Computed values

ordered Ba₀.₅Sr₀.₅Nb₂O₆ (P2/m, monoclinic); BEEF-vdW; average electron effective mass: 0.86 m_0
Li₃TlRh₂O₆ (C2/m, monoclinic); r²SCAN; average electron effective mass: 0.95 m_0
ordered Mg₀.₅Cd₀.₅S (Pmn2₁, orthorhombic); r²SCAN; average electron effective mass: 0.24 m_0
Gd₃FeAlS₇ (P6₃, hexagonal); r²SCAN; average electron effective mass: 5.70 m_0
AgTeAt (C2/m, monoclinic); r²SCAN+rVV10; average electron effective mass: 0.16 m_0
ScBi₃Al₂O₉ (C2/m, monoclinic); GGA-PBEsol (remark: doubtful); average electron effective mass: 0.27 m_0
PbMg(CO₃)₂ (R-3, rhombohedral); r²SCAN; average electron effective mass: 1.50 m_0
LiICl6 (C2/m); r²SCAN+rVV10; average electron effective mass: 1.10 m_0
Sr₃PCl₃ (Pm-3m, cubic); TASK; average electron effective mass: 0.47 m_0
Pb₂Cd₂ZnSe₅ (Cm, monoclinic); GGA-PBEsol; average electron effective mass: 0.87 m_0
ZnNiOS (P6₃mc, hexagonal); r²SCAN; average electron effective mass: 2.60 m_0
La₂WC₃ (Cmce, orthorhombic); r²SCAN; average electron effective mass: 0.40 m_0
PbCo₂Cl₆ (C2/m, monoclinic); r²SCAN+U+rVV10; average electron effective mass: 14.00 m_0
ordered Cs₀.₅K₀.₅MgSb₀.₂₅P₀.₇₅ (I4mm, tetragonal); GGA-PBEsol; average electron effective mass: 0.19 m_0
C₆H₇NO₂ (P-1, triclinic); r²SCAN+rVV10; average electron effective mass: 3.10 m_0
LaYS3 (P21/m); r²SCAN+rVV10; average electron effective mass: 0.54 m_0
Cd3(C4O4)2(OH)2 (C2/m); r²SCAN+rVV10; average electron effective mass: 0.60 m_0
C38H34N6 (P-1); r²SCAN+rVV10; average electron effective mass: 1.40 m_0
MgAg₂SnS₄ (I-42m, tetragonal); r²SCAN; average electron effective mass: 0.20 m_0
MgZn₅O₆ (C222, orthorhombic), +0.8% biaxial strain in the (010) plane; GGA-PBEsol; average electron effective mass: 0.17 m_0
Mg₄ReN₅ (I4, tetragonal); r²SCAN; average electron effective mass: 3.30 m_0
Tl₂CdGeS₄ (I-42m, tetragonal); HSEsol; average electron effective mass: 0.40 m_0
Sr₂RuTlO₆ (Fm-3m, cubic); r²SCAN (remark: not the ground state); average electron effective mass: 0.25 m_0
NaBiMoReO₈ (I-4, tetragonal); r²SCAN+U; average electron effective mass: 4.70 m_0
CaPaO₂N (I4/mcm, tetragonal); r²SCAN; average electron effective mass: 3.40 m_0
Mn₃PaO₆ (P1, triclinic); r²SCAN+U; average electron effective mass: 4.80 m_0
C₁₀H₉Mo₂N₃O₈ (P-1, triclinic); r²SCAN+rVV10; average electron effective mass: 5.50 m_0
CsNaAgF₆ (C2, monoclinic); r²SCAN; average electron effective mass: 29.00 m_0
ordered RbTe₀.₇₅Se₀.₂₅ (Pm, monoclinic), -3% biaxial strain in the (001) plane; HSE; average electron effective mass: 0.81 m_0
K₄Ac₃BiO₈ (R-3m, rhombohedral); r²SCAN; average electron effective mass: 4.20 m_0
Rb₂VOF₅ (I4mm, tetragonal); r²SCAN; average electron effective mass: 23.00 m_0
Cs2RbAl3F12 (R-3m); r²SCAN; average electron effective mass: 0.49 m_0